Calculated properties

BiO2 (dibismuth tetroxide) (Pnna, no. 52) by r2SCAN (remark: has imaginary modes; without LO-TO splitting) -> highest zone-center phonon frequency 666 cm-1
stannite-type copper zinc tin sulphide by HSE06+SOC -> undoped conductivity over relaxation time (600 K) 6.4e-05 ×10¹⁸ per Ω m s, undoped conductivity over relaxation time (900 K) 0.0052 ×10¹⁸ per Ω m s
Ti2Sb (I4/mmm) by r2SCAN -> plasma frequency 2.01 eV, rms Fermi velocity 1.96 ×10⁵ m/s, resistivity times mean free path 26.9 ×10⁻¹⁶ Ω m², lowest plasma frequency 1.47 eV, highest plasma frequency 2.23 eV, resistivity times mean free path along best axis 22.7 ×10⁻¹⁶ Ω m²
NbO2F (niobium dioxide fluoride) (Ima2, no. 46), hole-type charge carriers by r2SCAN+SOC -> highest power factor over relaxation time (300 K) 26 ×10¹⁰ W/(m K² s), highest power factor over relaxation time (600 K) 47 ×10¹⁰ W/(m K² s), highest power factor over relaxation time (900 K) 58 ×10¹⁰ W/(m K² s)
AlCrHf (Imma, no. 74) by r2SCAN (remark: With all its spins parallel, the crystal lies 251 meV per spin above this order in r2SCAN, which is far more than in the model. So its spins don't follow the model, and none of these values can be relied on) -> Curie Weiss temperature 2190 K
CuNi5Br12 (C2/m) by r2SCAN+U+rVV10 -> energy above hull 11 meV/atom, density 5.12 g/cm³
RhPSe (P2_13, no. 198) by r2SCAN+rVV10 -> volume 16 Å³/atom
Sr6YCr(BO3)6 (R-3), at 600 K by r2SCAN+U -> cubic forces at classical thermal displacements percent of harmonic 19, four phonon percent of heat carrying phonons scattering 14, tunnelling percent of conductivity 38
Ba4Ag (P4/nbm) by r2SCAN -> states at the Fermi level 1.20 per eV per atom
Hf5Hg3 (I4/mcm) by r2SCAN -> density 14.61 g/cm³, energy above competing phases 100 meV/atom, cohesive energy 4.21 eV/atom, states at Fermi level 0.85 per eV per atom
Zn3CdBe3S7 (R3m, no. 160) by HSE06 -> calculated band gap 3.0 eV
Gd2S3-type yttrium sesquioxide (Pnma, no. 62) by r2SCAN -> shear modulus 74 GPa, Young's modulus 193 GPa; vs measured: Y2O3 (Ia-3): shear modulus 67 GPa; Y2O3 (bixbyite, Ia-3): Young's modulus 175 GPa
CaIrSi2 (Cmcm) by r2SCAN -> elastic constant (C11) 158 GPa, elastic constant (C12) 83.9 GPa, elastic constant (C13) 68.4 GPa, elastic constant (C22) 222 GPa, elastic constant (C23) 115 GPa, elastic constant (C33) 159 GPa
Ni2La3Ge2 (Immm, no. 71) by r2SCAN -> bulk modulus 71 GPa
ordered Zr0.25Ti0.75O2 (Pm, no. 6), +2.4% [010] uniaxial strain by HSE06 -> calculated smallest direct gap 4.142 eV
a-Al30Ge5.1B3.9O61 by r2SCAN+rVV10 (remark: a learned potential made the glass) -> density 3.410 g/cm³, Young's modulus 145.084 GPa, mean coordination of the cations 4.556, mean bond length 1.785 Å, formation energy -2.938 eV/atom